DFT results

r²SCAN predicts that TbTh2Si2 (P4/mbm) has a unit-cell volume of 252.5 Å³ and a number of atoms in the cell of 10.
r²SCAN gives ScZr2 (Immm) a unit-cell volume (Z = 2) of 141.6 Å³.
r²SCAN predicts that Na2Pt2P2S7O (Cm) has a cell volume V of 644.4 Å³ and a number of atoms in the cell of 28.
r2SCAN+rVV10 gives lithium nitrate (LiNO3) (R-3c) a cell volume (hexagonal axes) of 276.3 Å³ and a number of formula units Z of 6.
r²SCAN gives ZnHfF6 (R-3) a volume of the unit cell (hexagonal axes, 24 atoms) of 349.0 Å³ and a volume per atom of 14.54 Å³.
r2SCAN+rVV10 predicts that BaPbS2 (C2/c) has a unit cell volume (16 atoms) of 482.2 Å³ and a volume per atom of 30.14 Å³.
r2SCAN+rVV10 predicts that ZrWTe4 (P312) has a unit cell volume of 2082 Å³ and a number of atoms in the cell of 72.
r²SCAN predicts that Sc3BO6 (Pnma) has a volume of the unit cell (40 atoms) of 433.6 Å³.
r2SCAN+U gives CaMo2O4 (Pmmn) a unit-cell volume of 376.0 Å³ and a number of formula units Z of 4.
AM05 predicts that Mn2Rh3Sb (P-3m1) has a volume of the unit cell (Z = 1) of 87.22 Å³.
GGA-PBEsol predicts that rock-salt aluminum arsenide (Fm-3m) has a conventional cell volume of 144.5 Å³ and a number of atoms in the cell of 8.
LAK predicts that ErPdSb (F-43m) has a unit-cell volume of 290.9 Å³, a number of formula units Z of 4 and a volume per atom of 24.24 Å³.
GGA-PBEsol gives CuCNSe (P63mc) a volume of the unit cell of 152.8 Å³ and a number of atoms in the cell of 8.
r²SCAN gives Nb4InC2S (P-6m2) a cell volume (Z = 1) of 118.5 Å³.
r²SCAN gives ZrSi6 (Cmcm) a unit cell volume (Z = 12) of 1569 Å³.
r²SCAN gives CsCl-type RuSi (Pm-3m) a unit-cell volume (Z = 1) of 24.77 Å³.